Crystal & Symmetry & Functional & Remark & Result \\
\hline
C5H6O4S3 & C2/c & r²SCAN+rVV10 & - & unit cell volume (72 atoms) 807.1 Å³ \\
RhSbSe & P213 & r²SCAN+D4 & - & cell volume V 238.3 Å³; number of formula units Z 4; volume per atom 19.86 Å³ \\
La$_3$CoAl$_3$Si$_2$ & P-62m, hexagonal & HSE06 hybrid DFT & - & volume of the conventional unit cell (9 atoms) 193.0 Å³ \\
K$_4$HClBr$_2$ & P2/m, monoclinic & DFT (PBEsol) & - & cell volume V 246.4 Å³; number of atoms in the cell 8; volume per atom 30.80 Å³ \\
Au$_3$Cu$_3$Sn$_2$ & Amm2, orthorhombic & r2SCAN meta-GGA & - & unit cell volume 272.6 Å³; number of atoms in the cell 16 \\
Co$_3$PdMn$_2$ & P3m1, trigonal & DFT (PBE) & doubtful: the cell isn't fully relaxed & cell volume V (Z = 1) 69.93 Å³ \\
CsKI$_2$O$_6$ & Pm, monoclinic & r2SCAN meta-GGA & - & unit cell volume 190.7 Å³; number of formula units Z 1 \\
chalcopyrite CuGaS$_2$ & - & r²SCAN+rVV10 & - & volume of the unit cell (Z = 4) 293.9 Å³ \\
Li$_2$HgZrF$_8$ & I-4, tetragonal & r2SCAN meta-GGA & - & unit cell volume (Z = 2) 280.6 Å³; volume per atom 11.69 Å³ \\
Si$_6$CGe$_5$ & P3m1, trigonal & MACE-MPA-0 (machine-learned potential) & - & unit cell volume 239.2 Å³; number of formula units Z 1; volume per atom 19.94 Å³ \\
LiNbF$_6$ & P4$_2$/m, tetragonal & r2SCAN meta-GGA & - & unit cell volume (16 atoms) 253.4 Å³; volume per atom 15.84 Å³ \\
Zn$_2$GeO$_4$ & I-42m, tetragonal & r²SCAN+D3(BJ)-ATM & - & cell volume V 181.6 Å³; number of atoms in the cell 14 \\
Cs3NaTe2 & Cmcm & r2SCAN meta-GGA & - & unit cell volume (24 atoms) 1212 Å³; volume per atom 50.49 Å³ \\
BeHg3Zn2Se6 & Cm & DFT (PBEsol) & - & cell volume V 589.5 Å³; number of formula units Z 2 \\
BaTl$_2$O & P4/nmm, tetragonal & r2SCAN meta-GGA & - & volume of the conventional unit cell 414.1 Å³; number of atoms in the cell 16; volume per atom 25.88 Å³ \\
In4NP2Sb & P-4m2 & HSE06 hybrid DFT & - & unit-cell volume (Z = 1) 196.9 Å³ \\
Nb$_2$MnCo$_3$ & P6$_3$/mmc, hexagonal & r2SCAN meta-GGA & - & cell volume V 159.1 Å³; number of formula units Z 2 \\
Cs$_2$AgBiCl$_6$ double perovskite & - & HSE06 hybrid DFT & - & conventional cell volume 1293 Å³; number of formula units Z 4 \\
Ru$_2$CoAl$_4$ & P4/mmm, tetragonal & MACE-MPA-0 (machine-learned potential) & - & cell volume V 100.4 Å³; number of formula units Z 1 \\
AgCl & P6$_3$mc, hexagonal & DFT (PBEsol) & - & conventional cell volume 101.7 Å³; number of atoms in the cell 4 \\
Ba$_2$LaSbO$_6$ & R-3, rhombohedral & DFT (PBEsol) & - & cell volume (hexagonal axes) 476.9 Å³; number of atoms in the cell 30 \\
YNiZn$_3$ & P2$_1$/m, monoclinic & r²SCAN+rVV10 & - & unit cell volume 164.9 Å³; number of formula units Z 2 \\
AgSn & P4mm & DFT (PBEsol) & - & conventional cell volume 127.1 Å³; number of formula units Z 3 \\
K2InBiIBr5 & P1 & r2SCAN meta-GGA & - & unit cell volume (10 atoms) 402.9 Å³ \\
Cs$_2$SnClBr$_5$ & I4mm, tetragonal & OFR2 & - & cell volume V 611.8 Å³; number of atoms in the cell 18 \\
Ti$_6$Co$_2$NiPd$_3$ & Cmmm, orthorhombic & r²SCAN+rVV10 & - & conventional cell volume (Z = 2) 336.1 Å³; volume per atom 14.00 Å³ \\
BaMnTeO6 & P312 & r²SCAN+U & - & cell volume V 131.9 Å³; number of atoms in the cell 9 \\
K$_6$Au$_4$BrCl & I4/mmm, tetragonal & BEEF-vdW & - & unit cell volume (24 atoms) 803.1 Å³; volume per atom 33.46 Å³ \\
HgZn3S4 & Cm & DFT (PBEsol) & - & unit cell volume 330.0 Å³; number of formula units Z 2 \\
Na$_3$TlTe$_3$ & Pm-3m, cubic & r2SCAN meta-GGA & - & cell volume (7 atoms) 245.4 Å³; volume per atom 35.06 Å³ \\
Ge3SiO8 & Cmmm & HSE06 hybrid DFT & - & volume of the unit cell 212.9 Å³; number of formula units Z 2; volume per atom 8.870 Å³ \\
CrCu$_3$As$_2$ & P-4m2, tetragonal & HSE06 hybrid DFT & - & conventional cell volume (6 atoms) 90.16 Å³ \\